Simulation summary

r2SCAN meta-GGA predicts that Sn2NiLa (Cmcm) has a net moment per formula unit of 0.00 μB.

r2SCAN meta-GGA predicts that BaNiF6 (R-3) has a magnetic moment per formula unit of 0.00 μB.

r²SCAN+U gives ScMnMgO4 (P212121) (remark: the magnetic order is undecided) a magnetic moment of 4.00 μB/formula unit.

r2SCAN meta-GGA gives Sn3GaZr4Po4 (P-42m) a total magnetic moment of 0.00 μB/formula unit.

HSE06 hybrid DFT predicts that Ni5Rh2Co4 (P1) (remark: another spin order may be lower) has a net moment of 13.91 μB/formula unit.

r2SCAN meta-GGA predicts that Y2Er6Se7 (Fm-3m) (remark: 4f moments left out) has a magnetic moment per formula unit of 0.00 μB.

HSE06 hybrid DFT predicts that TiMgO2 (P63/mmc) has a total magnetic moment of 0.00 μB/formula unit.

DFT (PBEsol) predicts that Ga3PtSm (I-4m2) (remark: not the ground state) has a magnetic moment of 5.76 μB/formula unit.

PBE+D3(BJ) gives Sc2CuS3Se (P-6m2) a total magnetic moment of 0.38 μB per formula unit.

r²SCAN+rVV10 predicts that InMg2AgS4 (Pmn21) has a net magnetic moment of 0.00 μB per formula unit.

DFT (PBE) gives Ir2ScLi (Fm-3m) a total spin moment per formula unit of 0.00 μB.

HSE06 hybrid DFT gives zinc blende beryllium telluride a total magnetic moment per formula unit of 0.00 μB.